1. BaSi (barium monosilicide) [Cmcm, no. 63]: r2SCAN elastic constant (C44) 9.5 GPa, elastic constant (C55) 44.4 GPa, elastic constant (C66) 18.9 GPa
2. Ba2CoNi4Ge4 [C2/m, no. 12]: r2SCAN plasma frequency 1.97 eV, rms Fermi velocity 2.25 ×10⁵ m/s, resistivity times mean free path 31.4 ×10⁻¹⁶ Ω m², lowest plasma frequency 1.52 eV, highest plasma frequency 2.20 eV, resistivity times mean free path along best axis 26.7 ×10⁻¹⁶ Ω m²
3. Ti2Mn3Co [R-3m, no. 166]: r2SCAN density 6.25 g/cm³
4. Sr3Au4Ge4 [Immm, no. 71]: r2SCAN resistivity times mean free path along worst axis 48.2 ×10⁻¹⁶ Ω m²
5. TlPtIO6 [P312, no. 149]: r2SCAN formation energy -0.52 eV per atom
6. CaZnAs2 [P4/nmm, no. 129]: r2SCAN volume 20.9 Å³ per atom
7. CH4 (methane) [I-43m, no. 217], at 1.5 GPa: PBEsol+D3(BJ) volume 7.3 Å³ per atom
8. Mg/SiGe(100) Schottky junction: r2SCAN interface energy 0.41 J/m²
9. CdAs2 (cadmium diarsenide) [I4_122, no. 98], at 4.5 GPa: PBEsol lowest optical phonon at the zone centre (negative if imaginary) 39.97 cm⁻¹
10. Ta4WMo (110) [P4/mmm, no. 123], film thickness 6.8 Å: N12 work function 4.43 eV
11. BaSrLaRuO6 [R3, no. 146], +1.5% uniaxial strain parallel to [11-20]: MACE-MPA-0 (machine-learned potential) (remark: not the ground state) energy relative to the unstrained cell 1.226 meV/atom, uniaxial stress, positive in tension 1.642 GPa
12. Ba2Se3 [P-1], (001) surface, 19.5 Å film: HSE06 surface ionization energy 4.68 eV
13. UHSI [R3m, no. 160]: r2SCAN+rVV10 nearest neighbours (U–H) 2.27 Å, nearest neighbours (U–S) 2.72 Å, nearest neighbours (H–I) 3.06 Å
14. HfCu2Zn2 [Pmmn]: r2SCAN mean Bader basin volume (Hf) 14.9 Å³, mean Bader basin volume (Cu) 14.6 Å³, mean Bader basin volume (Zn) 14.4 Å³
15. MgGe2Br6 [C2/m, no. 12]: r2SCAN+rVV10 formation energy -0.93 eV per atom
16. Na3VOS3 (100) [Cmc2_1, no. 36], terminated by Na over S, from the bulk band edges: HSE06 surface ionization energy 5.96 eV